Computed values

Crystal & Space group & Method & Isochoric heat capacity (50 K) [J/(mol K)] & Isochoric heat capacity (100 K) [J/(mol K)] & Isochoric heat capacity (200 K) [J/(mol K)] & Isochoric heat capacity (298 K) [J/(mol K)] & Isochoric heat capacity (600 K) [J/(mol K)] & Isochoric heat capacity (1000 K) [J/(mol K)] \\
\hline
TaW3 & Cmcm, No. 63 & DFT-r2SCAN & 23.6 & 64.4 & 88.8 & 94.4 & 98.4 & 99.2 \\
NbCoB2 & Pnma & DFT-r2SCAN & 6.0 & 25.2 & 54.4 & 71.6 & 90.8 & 96.4 \\
Mn2Fe(CN)6 (manganese ferrocyanide) & P-31m, No. 162 & DFT-r2SCAN & 39 & 110 & 206 & 255 & 312 & 342 \\
CsHoZnTe3 & Cmcm, No. 63 & r2SCAN+rVV10 & 85.2 & 125.4 & 142.8 & 146.4 & 148.8 & 149.4 \\